First-principles data

Compound & Space group & Theory & Remark & Result \\
\hline
CoNi3Pt2 & P3m1, No. 156 & DFT (PBEsol) & another spin order may be lower & magnetic moment 4.41 μB/formula unit \\
CrBe4C3 & R-3m & r2SCAN meta-GGA & - & magnetic moment per formula unit 0.00 μB \\